DFT results

r2SCAN predicts that Ba3ZnIrO6 (space group #15) (evaluated at temperature T = 300 K) has a phonon thermal conductivity (κ_ph) of 2.2 W/(m·K), an isotopically pure lattice thermal conductivity of 2.2 W/(m·K), a lattice thermal conductivity κ_L for 100 nm grains of 1.7 W/(m·K), a lattice component of thermal diffusivity of 0.98 mm²/s, an isochoric heat capacity per unit volume of 2.28 MJ/(m³ K) and an anharmonic linewidth/frequency (heat-capacity-weighted, %) of 4.3. r2SCAN gives Zr3Te (space group #82) (evaluated at temperature T = 600 K) (remark: metallic, and in good metals electrons carry most of the heat; the lattice part leaves out scattering by electrons, so may be too high) an a-axis phonon thermal conductivity κ_ph of 1.4 W/(m·K), a lattice thermal conductivity κ_l in the b direction of 1.4 W/(m·K) and a lattice thermal conductivity along [001] of 2.2 W/(m·K).